Calculated properties

We ran r2SCAN meta-GGA on KTeF5 (space group P4/nmm, no. 129) and found that its magnetic moment per formula unit is 0.00 μB.

We ran GGA-PBEsol on MnVAsP (space group P3m1, no. 156) (remark: another spin order may be lower) and found that its magnetic moment per formula unit is 1.59 μB.

We ran r2SCAN+rVV10 on LiBO2 (space group P2_1/c, no. 14) and found that its magnetic moment per formula unit is 0.00 μB.

We ran r2SCAN meta-GGA on Ra2SbSe (space group C2/m) and found that its magnetic moment per formula unit is 0.00 μB.

We ran r2SCAN meta-GGA on HfTa4B6 (space group Cmmm, no. 65) and found that its magnetic moment per formula unit is 0.00 μB.

We ran r2SCAN meta-GGA on Y6Zn2Sn (space group Immm) and found that its magnetic moment per formula unit is 0.00 μB.

We ran r2SCAN meta-GGA on TiV4W3 (space group P4/mmm, no. 123) and found that its magnetic moment per formula unit is 2.3 μB.

When B4O4F4 (space group I4/mmm, no. 139) is calculated with r2SCAN0, the magnetic moment per formula unit is 0.00 μB.

When MnFeCo2B2 (space group Fmm2, no. 42) is calculated with GGA-PBEsol, the magnetic moment per formula unit is 4.69 μB.

When Hf2TiInB4 (space group P-6m2) is calculated with GGA-PBEsol, the magnetic moment per formula unit is 0.00 μB.

We ran r2SCAN+rVV10 on AlTaO4 (space group C2/m, no. 12) and found that its magnetic moment per formula unit is 0.00 μB.

We ran r2SCAN meta-GGA on Gd2Cu2In (space group P4/mbm, no. 127) and found that its magnetic moment per formula unit is 15.27 μB.

When TlVMo3S8 (space group P-6m2) is calculated with r2SCAN+rVV10, the magnetic moment per formula unit is 0.00 μB.

When DyAuPb (space group F-43m, no. 216) is calculated with DFT-LDA (remark: another spin order may be lower), the magnetic moment per formula unit is 4.82 μB.

We ran r2SCAN+U on FeAlO3 (space group Pna2_1, no. 33) and found that its magnetic moment per formula unit is 0.00 μB.

We ran OFR2 on SrMoF6 (space group C2/m) (remark: other calculations of this phase find no net moment) and found that its magnetic moment per formula unit is 2.0 μB.

We ran r2SCAN meta-GGA on Rb2LiVO4 (space group Cmc2_1, no. 36) and found that its magnetic moment per formula unit is 0.00 μB.

When Zr2VS4Te2 (space group Cm) is calculated with r2SCAN+SOC (remark: another spin order may be lower), the magnetic moment per formula unit is 1.38 μB.

When YFe2B2 (space group I4/mmm) is calculated with r2SCAN meta-GGA (remark: the magnetic order is undecided), the magnetic moment per formula unit is 2.94 μB.

When Al15RhTi8O40 (space group Cm, no. 8) is calculated with r2SCAN meta-GGA, the magnetic moment per formula unit is 0.00 μB.

When Cu7Ag (space group P4/mmm, no. 123) is calculated with r2SCAN meta-GGA, the magnetic moment per formula unit is 0.00 μB.

We ran r2SCAN meta-GGA on CrCo4Rh4 (space group Cm, no. 8) (remark: doubtful: the cells may be in different spin or electronic states, so their differences needn't come from the stated change; another spin order may be lower) and found that its magnetic moment per formula unit is 12.04 μB.

When TlBiO2 (space group Pm, no. 6) is calculated with HSE06 hybrid DFT, the magnetic moment per formula unit is 0.00 μB.

When NaAlSb4 (space group Pnma, no. 62) is calculated with r2SCAN+rVV10, the magnetic moment per formula unit is 0.00 μB.